r2SCAN meta-GGA predicts that orthorhombic Tl3TaSe2S2 (Fmm2) has a net moment of 0.00 μB per formula unit.
LDA (VWN) predicts that hexagonal Hf2CoAl3 (P6_3/mmc) has a net moment of 0.00 μB per formula unit.